Simulation summary

r2SCAN with HSE06 band edges gives Ni replacing Ba in rhombohedral barium metatitanate a transition level ε(2+/+) measured down from the CBM of 3.20 eV, a transition level ε(+/0) measured from the VBM of 1.86 eV, a transition level ε(+/0) measured down from the CBM of 2.10 eV, a transition level ε(0/-) measured from the VBM of 3.04 eV and a transition level ε(0/-) measured down from the CBM of 0.92 eV.
r2SCAN+rVV10 with HSE06 band edges gives Bi on the O site in Ba4Bi2O in I4mm (remark: further charges may be stable) a transition level ε(3+/+) measured down from the CBM of 0.68 eV.
r2SCAN with HSE06 band edges gives Ni replacing Sn in cassiterite (tin(IV) oxide) a transition level ε(2+/0) measured down from the CBM of 2.62 eV, a transition level ε(0/-) measured from the VBM of 1.98 eV, a transition level ε(0/-) measured down from the CBM of 0.86 eV, a transition level ε(-/2-) measured from the VBM of 2.47 eV and a transition level ε(-/2-) measured down from the CBM of 0.37 eV.
HSE06 hybrid DFT predicts that C replacing O in BaAgP3O9 in P2_12_12_1 (Wyck. 4a, frac. coords. 0.08 0.4 0.77) (remark: further charges may be stable) has a transition level ε(0/-) measured down from the CBM of 3.69 eV, a transition level ε(-/2-) measured from the VBM of 3.44 eV and a transition level ε(-/2-) measured down from the CBM of 1.69 eV.